First-principles data

Task: estimate the r2SCAN meta-GGA result for ReRuFeAl (F-43m, cubic) (remark: doubtful).
Answer: frequency of the lowest Γ-point optical mode (negative values denote imaginary frequencies) 140.1 cm^-1

Q: What does r²SCAN+rVV10 give for P6₃/mmc BN(0001) grown on Pnma LaAsTe(101)?
A: The work per unit area to separate the interface into two free surfaces is 0.279 J m⁻², the shortest interfacial contact distance is 3.26 angstrom and the potential step due to the interface dipole is -0.662 eV.

Task: estimate the r2SCAN meta-GGA result for FrCuGaF₆ (Imma, orthorhombic).
Answer: separation of the two highest valence bands in the VBM spin channel 0.66 eV

Task: estimate the r2SCAN meta-GGA result for ScTiCoNi (F-43m, cubic).
Answer: magnetic moment per atom 0.39 μ_B/atom